Calculations on Cr₃SeI₆Br (#156) with hybrid DFT (HSE06) yield a computed smallest direct gap of 1.65 eV and a computed electronic band gap E_g with SOC included of 1.14 eV.
Calculations on CoGaF5 (C2/c) with hybrid DFT (HSE06) yield a computed smallest direct gap of 5.15 eV.
Calculations on NiSn₃F₉ (#9) with hybrid DFT (HSE06) yield a computed smallest direct gap of 1.62 eV and a computed electronic band gap E_g with SOC included of 1.47 eV.
With r²SCAN+rVV10, we obtain for Na₂CaUSe₄ (#10) a computed smallest direct gap of 0.72 eV.
With hybrid DFT (HSE06), we obtain for LiBaLuS₃ (#12) a computed smallest direct gap of 2.86 eV and a computed electronic band gap E_g with SOC included of 2.62 eV.
Calculations on ZnPuF6·3H2O (C2/c) with hybrid DFT (HSE06) yield a computed smallest direct gap of 3.97 eV.
Calculations on CsLiSe (#129) with hybrid DFT (HSE06) yield a computed smallest direct gap of 3.28 eV, a computed electronic band gap E_g with SOC included of 3.14 eV and a computed spin-orbit-corrected direct band-gap energy of 3.14 eV.
Calculations on GeSb₁₂O₂₀ (#197) with hybrid DFT (HSE06) yield a computed smallest direct gap of 3.80 eV, a computed electronic band gap E_g with SOC included of 3.32 eV, a density of 6.21 g/cc and an energy relative to the most stable decomposition products of 85 meV per atom.
Calculations on alpha-BaZr(PO4)2 (C2/m) with hybrid DFT (HSE06) yield a computed smallest direct gap of 6.21 eV.
Calculations on Mg₂ScTi₃S₈ (#166) with hybrid DFT (HSE06) yield a computed smallest direct gap of 1.69 eV.
Calculations on LaO₂ (#2) with DFT (r2SCAN) yield a computed smallest direct gap of 0.99 eV.
With hybrid DFT (HSE06), we obtain for CaSnF4 (P4/mmm) a computed smallest direct gap of 5.04 eV, a computed electronic band gap E_g with SOC included of 4.51 eV and a computed spin-orbit-corrected direct band-gap energy of 5.01 eV.
With hybrid DFT (HSE06), we obtain for Cs₂KSn₂Cl₇ (#139) a computed smallest direct gap of 1.89 eV, a computed electronic band gap E_g with SOC included of 1.66 eV and a computed spin-orbit-corrected direct band-gap energy of 1.66 eV.
Calculations on TlCuZrF₇ (#63) with r²SCAN+U yield a computed smallest direct gap of 2.76 eV and a computed electronic band gap E_g with SOC included of 2.75 eV.
With hybrid DFT (HSE06), we obtain for CsNaPdSb2 (Cmcm) a computed smallest direct gap of 1.08 eV, a computed electronic band gap E_g with SOC included of 1.04 eV and a computed spin-orbit-corrected direct band-gap energy of 1.08 eV.
With hybrid DFT (HSE06), we obtain for Cs₃OAt (#194) a computed smallest direct gap of 2.54 eV, a computed electronic band gap E_g with SOC included of 2.50 eV and a computed spin-orbit-corrected direct band-gap energy of 2.50 eV.